compound	space group	theory	DOS effective mass md* of the conduction band [m_e]	effective density of states for electrons at room temperature [per cm³]	energy distance from the lowest conduction band to the next [eV]	effective hole mass [m_e]	density-of-states mass md* for holes [m_e]	effective DOS Nv (T = 300 K) [per cm³]
In2Ca5As6	Pbam	r²SCAN+rVV10	0.62	1.2e+19	0.00	0.51	1.9	6.6e+19